First-principles data

r²SCAN gives Pt2Sc2O7 (space group Fd-3m) a formation energy of -2.2 eV/atom.
PBEsol predicts that Mn2O3 (space group R-3, no. 148) (-2% biaxial strain in the (0001) plane) (remark: without LO-TO splitting) has a highest zone-center phonon of 609 cm-1.
r2SCAN shifted to the HSE06 gap gives Ti3Pt4As4 (space group I-42m, no. 121) a calculated onset above band gap of 0.43 eV, an onset of direct absorption at 10 per μm of 2.04 eV, a direct absorption at 589 nm of 13 per μm and an efficiency of an ideal solar cell 0.5 μm thick by direct absorption of 19.3 %.
r2SCAN+U gives NaV(AsO4)(CO3) (space group P21, no. 4) an energy above hull of 80 meV/atom and a density of 2.97 g/cm³.